Crystal; Space group; Method; N_v at room temperature [cm^-3]; Energy offset ΔE to the next same-spin valence band [eV]; Absolute VBM↑–VBM↓ separation [eV]
V6O7F5; P1; r2SCAN+U; 2.1e+20; 0.13; 2.51
LaAg₆F₁₂; R3̄, #148; DFT-r2SCAN; 5e+20; 0.00; 0.28
Cs₂TaNiSe₄; C2/c, #15; r2SCAN+rVV10; 3.7e+20; 0.00; 0.31
UNpO4; R-3m; r2SCAN+U; 4.7e+20; 0.12; 2.49
Y2MgVO6; R-3; r2SCAN+U; 1e+21; 1.71; 1.44
C₂₀H₁₈N₄NiO₆; P1̄, #2; r2SCAN+rVV10; 4.8e+20; 0.14; 0.04
KMnCrCl₆; P3̄1c, #163; r2SCAN+U+rVV10; 5.7e+20; 0.00; 1.05